Computed values

MnPt₆Al (P4/mmm, No. 123) by r2SCAN -> states at Fermi level with spin-orbit coupling 0.79 per eV per atom, cohesive energy with spin-orbit coupling 5.30 eV/atom
Pm-3m LuPd(100) on Cmcm Gd3NbO7(010) by r2SCAN+rVV10 (remark: this method failed a lab check: work of separation) -> work of separation 1.34 J/m²
aluminium orthovanadate (Fd3̄m, No. 227) by DD-RSH-CAM -> computed smallest direct gap 6.142 eV
ScCoZn (Pnma) by r2SCAN -> states at the Fermi level 0.53 per eV per atom
Sc₃TiGa₁₂ (P4/mmm, No. 123) by r2SCAN -> resistivity times mean free path along worst axis 13.6 ×10⁻¹⁶ Ω m²
CaRu₂O₆ (Pnma, No. 62) by r2SCAN -> hole mass (along b) 2.5 m_e, hole mass (along a) 3.3 m_e, hole mass (along c) 8.1 m_e
MgCr₅Te₆Se₂ (R3m, No. 160) by SevenNet-0 (machine-learned potential) -> energy of formation -0.38 eV/atom
C15 UIr₂ by r2SCAN (remark: doubtful) -> shear modulus (Hill average) 102.8 GPa, Young's modulus (Hill average) 267.0 GPa, elastic constant C11 327.5 GPa, elastic constant C12 168.9 GPa, elastic constant C44 122.2 GPa, Poisson's ratio (Hill average) 0.299
InGaAlSb₃ (Imm2, No. 44) by r2SCAN+rVV10 -> volume 30.7 Å³/atom
Li₃AlSb₂ (I4̄2d, No. 122) by r2SCAN -> energy of formation -0.60 eV/atom
zinc hexafluoroarsenate (P1̄, No. 2) by r2SCAN+rVV10 -> elastic constant (C24) -0.7 GPa, elastic constant (C25) 0.4 GPa, elastic constant (C26) 1.2 GPa, elastic constant (C34) -0.3 GPa, elastic constant (C35) -3.0 GPa, elastic constant (C36) 2.7 GPa
half-Heusler HfCoBi, for T = 300 K by r2SCAN -> frequency below which heat is carried (50%) 80 cm-1, frequency below which heat is carried (90%) 128 cm-1
CuSeF (C2/m, No. 12) by r2SCAN+rVV10 -> bulk modulus 39 GPa
Sr₂ZnN₂ (I4/mmm, No. 139), Li-for-Sr substitution, at the chemical potential limit most favorable to the defect by r2SCAN with HSE06 band edges -> formation energy with Fermi level at valence band top (charge +1) 2.79 eV, formation energy with Fermi level at valence band top (charge 0) 2.72 eV, formation energy with Fermi level at valence band top (charge -1) 2.79 eV
NaLi₃Mg₄F₁₂ (Im3̄, No. 204) by r2SCAN -> nearest neighbours (Li–F) 1.96 Å, nearest neighbours (Mg–F) 1.97 Å, nearest neighbours (Na–F) 2.64 Å
zinc-blende aluminium arsenide (F4̄3m, No. 216), complex formed by a Te-for-As substitution and a Te-for-As substitution by HSE06 (remark: the host may rearrange around Te_As–Te_As(0); shallow levels aren't counted) -> lowest stable charge 0 e